## intermetallic Cs2NaPd3Tl4 [R3m]
r2SCAN results
total magnetic moment per formula unit: 0.53 μB